DFT (r2SCAN) gives Ba3BiZn3 (space group No. 176) a mean Bader basin volume (Ba) of 34.3 Å³, a mean Bader basin volume (Zn) of 26.0 Å³ and a mean Bader basin volume (Bi) of 63.4 Å³.
DFT (r2SCAN) predicts that neutral Vac_Ti in rocksalt CTi (space group No. 225) (Ti-rich) has a unrelaxed formation energy of 9.79 eV and a change of net moment of 0.0 μB.
DFT (r2SCAN) gives K2Zn(SO4)2·6H2O (space group No. 14) an electron mass (at 3° from the normal to the ab plane) of 0.52 m_e and an electron mass (across that direction) of 0.54 m_e.
r2SCAN+rVV10 predicts that rhombohedral SrZrN2(10-14) covered by tetragonal BaTiO3(110) has a work of separation of 1.39 J/m², a shortest distance across of 1.83 Å and an interface dipole of 0.77 eV.
r2SCAN+U+rVV10 predicts that Br6Cl2Mn3Na2 (space group No. 166) has an electrons per atom (filled shells, Mn 3d) of 5.2, a band centre from the valence band top (filled shells, Mn 3d) of -3.18 eV, an electrons per atom (filled shells, Br 4p) of 5.6, a band centre from the valence band top (filled shells, Br 4p) of -1.96 eV, an electrons per atom (filled shells, Cl 3p) of 5.6 and a band centre from the valence band top (filled shells, Cl 3p) of -2.85 eV.
DFT (PBEsol) gives the Cs2SbTl (010) surface (space group No. 44) (9.4 Å film) a calculated band gap of 0.18 eV.
DFT (r2SCAN) gives HfMn2 (space group No. 194) a log moment slope with log volume of 1.63 and a hydrostatic bulk modulus of 85.5 GPa.
hybrid DFT (HSE06) predicts that AlN on (0001) GaN with S substitution for N at the interface (2.85×10¹⁴ per cm²) has a segregation energy (from the interior of GaN) of 0.00 eV, a segregation energy (from the interior of AlN) of -0.56 eV and a partition energy (inside AlN less inside GaN) of 0.56 eV.
DFT (r2SCAN) predicts that SrCu9Al4 (space group I4/mcm) has a mean Bader charge (Sr) of 1.39 e, a mean Bader charge (Cu) of -0.77 e and a mean Bader charge (Al) of 1.39 e.
DFT (r2SCAN) predicts that Cs2O7U2 (space group No. 12) (at 300 K) has a median speed (heat carriers along the worst direction) of 1.5 km/s and a median lifetime (heat carriers along the worst direction) of 2.6 ps.
r2SCAN+rVV10 gives a sheet of TlCdFBr2 (space group P21/m) (2 layers) a surface electron affinity of 3.16 eV.
r2SCAN+U predicts that CuHgO4Ra2 (space group No. 123) (remark: One compound that might be among its lowest competing phases, Ra8Cu4Hg4O17 (structure by analogy, space group C2/m, with 33 atoms in its primitive cell), went uncalculated, so the energy above the hull may be too low) has an energy above hull of 0.0 meV/atom.